Calculated properties

Compound	Space group	Case	Functional	Remark	Refractive index	Birefringence	expt.
zinc-blende AlAs	F-43m	on the r2SCAN+D4 structure	DFT-r2SCAN	of the electrons alone, at long wavelengths	2.86	0.000	refractive index 3.18 (near the band-gap wavelength)
ordered Zr₀.₇₅Ti₀.₂₅GeO₃	Pm, monoclinic	-	HSE06, of the electrons alone, at long wavelengths	-	2.148	0.144	-
3C-silicon carbide	-	-	r2SCANh	of the electrons alone, at long wavelengths	2.51	0.000	refractive index 2.64 (3C, at 620 nm, 293 K); SiC (phase not stated): size of the birefringence 0.043 (visible)
ZrMo₆O₂₀	P-1, triclinic	-	r2SCAN, of the electrons alone, at long wavelengths	-	2.170	0.166	-
rutile ZnF2	P42/mnm	on the r2SCAN structure	r2SCAN with independent particles and r2SCAN's gap, at 589 nm	-	1.57	0.0275	refractive index 1.497 (rutile, single crystal)
CaCuP₂O₇	P2₁/c, monoclinic	-	DFT-PBE	of the electrons alone, at long wavelengths	1.88	0.198	-
paraelectric antimony sulfoiodide	-	-	RPBE	it relaxed far from the starting structure; of the electrons alone, at long wavelengths	2.19	1.25	SbSI (phase not stated): refractive index 2.7 (single crystal, least principal value, typical value)